Computed values

A-type yttrium(III) oxide in P-3m1, #164, point defect C_O, Wyck. 1a, frac. coords. 0 0 0 by HSE (remark: further charges may be stable) -> ε(-/+) − Ev 2.85 eV, Ec − ε(-/+) 2.90 eV, ε(2-/-) − Ev 3.50 eV, Ec − ε(2-/-) 2.25 eV
orthorhombic Sm2TiO5, 300 K by r²SCAN -> median heat-carrier MFP 73 nm, median group velocity of heat-carrying phonons 3.0 km s⁻¹, median lifetime of heat-carrying phonons 23 ps